Simulation summary

| Formula | Space group | Functional | Volume [Å³ per atom] |
|---|---|---|---|
| B7N6P | R3m | mBEEF | 6.5 |
| Ta2V3Si | R-3m | r²SCAN | 14.6 |